Calculated properties

CrW3Si8 (space group C222, no. 21) was studied in DFT (r2SCAN), where its unit cell volume equals 311.1 Å³, its number of formula units Z equals 2 and its volume per atom equals 12.96 Å³.
Gd3Al11 (space group Immm, no. 71) was studied in DFT (r2SCAN), where its unit cell volume equals 544.6 Å³ and its number of atoms in the cell equals 28.